DFT results

NiWO4 [P2/c] by DFT (PBE) → volume of the conventional unit cell (Z = 2) 130.9 Å³
Fe3MgSn2 [P6/mmm] by DFT (PBEsol) → volume of the unit cell (6 atoms) 101.7 Å³, volume per atom 16.96 Å³
tetragonal Sr₂PtO₂S₂ [I4/mmm] by MACE-MPA-0 (machine-learned potential) → cell volume V (Z = 2) 269.0 Å³, volume per atom 19.22 Å³
tetragonal Mo₂CuAl₅ [P4/mmm] by DFT (PBE) → cell volume V (Z = 1) 118.3 Å³
orthorhombic W₃Al₅ [Pmmm] by DFT (r2SCAN) → unit cell volume 120.3 Å³, number of formula units Z 1
trigonal Ga₅InP₄Sb₂ [P3m1] by DFT (r2SCAN) → unit-cell volume 286.9 Å³, number of atoms in the cell 12
tetragonal Zr₃GeO₈ [P4/mmm] by DFT (r2SCAN) → unit cell volume (Z = 1) 126.8 Å³
tetragonal Au₂CdSiSe₄ [I4̄2m] by DFT (r2SCAN) → unit-cell volume (16 atoms) 405.3 Å³